Formula; Symmetry; Theory; Result
CuGaSe2 (101) on top of InGaAs2 (100) [zincblende (110)]; -; r²SCAN+rVV10; "work of separation (WoS) 0.74 J/m^2; minimum interfacial distance 2.28 angstrom; interface dipole potential step ΔV 0.19 eV"
TiSnO4; Cm; DFT-r2SCAN; energy separation between the two highest valence bands 0.45 eV